DFT results

Q: What does PBEsol+DMFT give for CuNi2Pt12 (I4/m)?
A: The Sommerfeld coefficient γ is 72.18 mJ/(mol K²).

Q: What does r2SCAN+rVV10 give for Ga2S3 (Cm)?
A: The 50 K vibrational entropy is 16.0 J/(mol K), the 100 K vibrational entropy is 46.0 J/(mol K), the 200 K vibrational entropy is 101.0 J/(mol K), the 298 K vibrational entropy is 142.5 J/(mol K), the 600 K vibrational entropy is 224.0 J/(mol K) and the 1000 K vibrational entropy is 286.5 J/(mol K).
Experiment gives Ga2S3 (Cc) a standard entropy of 33.4 cal/(mol K) (298 K).

Q: What does r2SCAN give for AlBaGa2Mg (I-4m2)?
A: The formation energy relative to the convex hull is 0.0 meV/atom, the cohesive energy is 3.03 eV/atom, the DOS at E_F is 0.34 per eV per atom, the unenhanced Sommerfeld coefficient γ is 4.05 mJ/(mol K²) and the theoretical density is 4.56 g/cc.

Task: estimate the r2SCAN result for Be2Ce3Si4 (C2/m).
Answer: formation energy relative to the convex hull 0.0 meV/atom, cohesive energy 4.93 eV/atom, DOS at E_F 0.55 per eV per atom, unenhanced Sommerfeld coefficient γ 11.70 mJ/(mol K²) and theoretical density 5.21 g/cc

Q: What does PBEsol+DMFT give for HfNNb2 (P4/nmm)?
A: The Sommerfeld coefficient γ is 7.212 mJ/(mol K²).

Q: What does r2SCAN give for Ca3LaZn4 (P4/mmm)?
A: The formation energy relative to the convex hull is 31 meV/atom, the cohesive energy is 2.26 eV/atom, the DOS at E_F is 0.63 per eV per atom, the unenhanced Sommerfeld coefficient γ is 12.00 mJ/(mol K²) and the theoretical density is 4.32 g/cc.

Task: estimate the PBEsol+DMFT result for Ge2Ru2Sr (I4/mmm).
Answer: Sommerfeld coefficient γ 5.370 mJ/(mol K²)

Task: estimate the r2SCAN+rVV10 result for C16H20CaO12P2 (P-1).
Answer: C_V at 50 K 97 J/(mol K), C_V at 100 K 209 J/(mol K), C_V at 200 K 372 J/(mol K), C_V at 298 K 515 J/(mol K), C_V at 600 K 821 J/(mol K) and C_V at 1000 K 1015 J/(mol K)

Task: estimate the PBEsol+DMFT result for LaRu2Sn2Y (P4mm).
Answer: Sommerfeld coefficient γ 11.172 mJ/(mol K²)

Task: estimate the r2SCAN result for Er3Ru4Si12 (Cmce).
Answer: formation energy relative to the convex hull 0.0 meV/atom, DOS at E_F 0.19 per eV per atom, unenhanced Sommerfeld coefficient γ 8.7 mJ/(mol K²) and theoretical density 6.89 g/cc

Q: What does r2SCAN give for CuGa3Ge2Y3 (P-62m)?
A: The formation energy relative to the convex hull is 59 meV/atom, the cohesive energy is 4.33 eV/atom, the DOS at E_F is 0.35 per eV per atom, the unenhanced Sommerfeld coefficient γ is 7.47 mJ/(mol K²) and the theoretical density is 6.45 g/cc.

Q: What does r2SCAN give for LaRuIr2Ga4 (R-3m)?
A: The formation energy relative to the convex hull is 77 meV/atom, the cohesive energy is 5.08 eV/atom, the DOS at E_F is 0.36 per eV per atom, the unenhanced Sommerfeld coefficient γ is 6.88 mJ/(mol K²), the theoretical density is 10.85 g/cc and the formation energy with SOC is -0.593 eV/atom.

Task: estimate the r2SCAN result for CuAgAu4Zn2 (R-3m).
Answer: formation energy relative to the convex hull 23 meV/atom, cohesive energy 3.06 eV/atom, DOS at E_F 0.25 per eV per atom, unenhanced Sommerfeld coefficient γ 4.72 mJ/(mol K²), theoretical density 14.3 g/cc and formation energy with SOC -0.138 eV/atom

Q: What does r2SCAN give for CaAuAs (P63/mmc)?
A: The formation energy relative to the convex hull is 0.0 meV/atom, the cohesive energy is 3.78 eV/atom, the DOS at E_F is 0.03 per eV per atom, the unenhanced Sommerfeld coefficient γ is 0.21 mJ/(mol K²), the theoretical density is 7.72 g/cc and the formation energy with SOC is -1.001 eV/atom.

Q: What does PBEsol+DMFT give for Ta5MoCN5 (P3m1)?
A: The Sommerfeld coefficient γ is 6.06 mJ/(mol K²).

Q: What does PBEsol+DMFT give for FeInY (C2/m) (at 6 GPa)?
A: The Sommerfeld coefficient γ is 14.028 mJ/(mol K²).

Q: What does PBEsol+DMFT give for pyrite-type PdSe2 (at 4 GPa)?
A: The Sommerfeld coefficient γ is 5.349 mJ/(mol K²).

Task: estimate the r2SCAN+rVV10, harmonic result for Sc5SiTe4 (R-3m) (element: Te).
Answer: r2SCAN ratio of the top to the bottom of the first phonon gap (1 if gapless) 1.14, r2SCAN zero-point vibrational energy 30.7 meV/atom, r2SCAN vibrational entropy at 298 K 339 J/(mol K), mean vibration frequency of tellurium atoms with the r²SCAN meta-GGA 116 cm^-1, tellurium mean force constant ⟨F⟩ calculated with r2SCAN 115 N/m and r2SCAN rms vibrational amplitude of Te per Cartesian direction at 0 K 0.0365 Å

Q: What does r2SCAN+rVV10 give for IZO glass (In:Zn = 91:9) (remark: a learned potential made the glass)?
A: The vibrational entropy S_vib at 300 K is 2.71 k_B per atom and the zero-point energy (ZPE) is 59.3 meV/atom.

Q: What does PBEsol+DMFT give for IrSiTi (Pnma) (+0.5% uniaxial strain along [001])?
A: The Sommerfeld coefficient γ is 6.819 mJ/(mol K²).

Q: What does r2SCAN give for quasi-skutterudite Ce3Ru4Sn13?
A: The formation energy relative to the convex hull is 0.0 meV/atom, the cohesive energy is 4.40 eV/atom, the DOS at E_F is 0.48 per eV per atom, the unenhanced Sommerfeld coefficient γ is 22.6 mJ/(mol K²), the theoretical density is 8.43 g/cc and the formation energy with SOC is -0.426 eV/atom.

Q: What does r2SCAN give for Hf2N2Se (P-3m1)?
A: The 50 K vibrational entropy is 9.5 J/(mol K), the 100 K vibrational entropy is 37.0 J/(mol K), the 200 K vibrational entropy is 84.5 J/(mol K), the 298 K vibrational entropy is 121.0 J/(mol K), the 600 K vibrational entropy is 198.0 J/(mol K) and the 1000 K vibrational entropy is 259.0 J/(mol K).

Q: What does PBEsol+DMFT give for PdPtScZn (F-43m)?
A: The Sommerfeld coefficient γ is 4.916 mJ/(mol K²).

Q: What does r2SCAN give for C2GaMn6Sn (P4/mmm)?
A: The formation energy relative to the convex hull is 0.0 meV/atom, the cohesive energy is 4.20 eV/atom, the DOS at E_F is 0.43 per eV per atom, the unenhanced Sommerfeld coefficient γ is 10.1 mJ/(mol K²), the theoretical density is 6.74 g/cc and the formation energy with SOC is -0.132 eV/atom.

Task: estimate the r2SCAN result for BeCd2S3 (I-4m2).
Answer: min. optical phonon freq. at Γ (imag. as negative) 46.14 cm^-1, isotropically averaged linear thermal expansion coefficient (TEC) at 300 K 5.756 ×10⁻⁶ K⁻¹, thermodynamic Grüneisen parameter γ_th at 300 K 0.702, isobaric heat capacity C_p at T = 300 K 132.60 J/(mol K) and entropy (298.15 K) 177.24 J/(mol K)

Q: What does r2SCAN+rVV10 give for CdCu2GeSeTe3 (Cm)?
A: The 50 K vibrational entropy is 57.6 J/(mol K), the 100 K vibrational entropy is 138.4 J/(mol K), the 200 K vibrational entropy is 255.2 J/(mol K), the 298 K vibrational entropy is 330.4 J/(mol K), the 600 K vibrational entropy is 467.2 J/(mol K) and the 1000 K vibrational entropy is 568.8 J/(mol K).

Q: What does r2SCAN give for Al4MgPd2Sc (Amm2)?
A: The formation energy relative to the convex hull is 29 meV/atom, the cohesive energy is 4.21 eV/atom, the DOS at E_F is 0.35 per eV per atom, the unenhanced Sommerfeld coefficient γ is 6.64 mJ/(mol K²) and the theoretical density is 4.71 g/cc.

Task: estimate the PBEsol+DMFT result for a sheet of Hf2S4Te2V (C2/m) (2 layers).
Answer: Sommerfeld coefficient γ 52.713 mJ/(mol K²)

Q: What does PBEsol+DMFT give for TiTaWAl (F-43m)?
A: The Sommerfeld coefficient γ is 1.108 mJ/(mol K²).

Q: What does PBEsol+DMFT give for CoCu2Ti (P4/mmm)?
A: The Sommerfeld coefficient γ is 22.720 mJ/(mol K²).

Task: estimate the r2SCAN result for CaFeOSe (Cmc21).
Answer: 50 K vibrational entropy 11.2 J/(mol K), 100 K vibrational entropy 37.6 J/(mol K), 200 K vibrational entropy 83.2 J/(mol K), 298 K vibrational entropy 116.8 J/(mol K), 600 K vibrational entropy 181.6 J/(mol K) and 1000 K vibrational entropy 231.6 J/(mol K)

Q: What does PBEsol+DMFT at 600 K with a fixed double counting give for Li2La2Co15 (R-3m)?
A: The percentage of magnetic-ion-derived states at the poorer edge of the DMFT gap E_g, reported as 0 if E_g is zero or set by a wide band is 0.00 % and the electronic heat capacity coefficient by DMFT is 331 mJ/(mol K²).